Calculated properties

Compound & Space group & Theory & Reflectance (450 nm) [%] & Reflectance (550 nm) [%] & Reflectance (633 nm) [%] & Reflectance (650 nm) [%] \\
\hline
CaTiIr2 & P4/mmm & DFT (r2SCAN) & 55 & 49 & 46 & 46 \\
tetragonal intermetallic Ir5ZnAl4 & No. 123 & DFT (r2SCAN) & 41 & 45 & 48 & 48 \\
tetragonal intermetallic Ba2Pt3AuGa4 & No. 115 & DFT (r2SCAN) & 50 & 62 & 67 & 68 \\
tetragonal intermetallic Zr2MoGa & No. 123 & DFT (r2SCAN) & 58 & 53 & 51 & 50 \\
tetragonal La2Rh3AuSb4 (lanthanum rhodium gold antimonide) & No. 115 & DFT (r2SCAN) & 41 & 46 & 42 & 43 \\
tetragonal Y2CoIrB2N2 & No. 115 & DFT (r2SCAN) & 34 & 36 & 41 & 41 \\
orthorhombic intermetallic NbZnAl & No. 74 & DFT (r2SCAN) & 51 & 52 & 52 & 52 \\
tetragonal intermetallic Sr2Au4Zn3Al & No. 115 & DFT (r2SCAN) & 66 & 69 & 71 & 71 \\
trigonal intermetallic Ti2Ru3Ga & No. 164 & DFT (r2SCAN) & 57 & 57 & 56 & 55 \\
rhombohedral intermetallic La3Ni7Pd2 & No. 166 & DFT (r2SCAN) & 54 & 58 & 56 & 56 \\
trigonal intermetallic HfNb3V8 & No. 156 & DFT (r2SCAN) & 61 & 64 & 63 & 63 \\
tetragonal intermetallic La2Zn4In3Al & No. 115 & DFT (r2SCAN) & 57 & 56 & 58 & 59 \\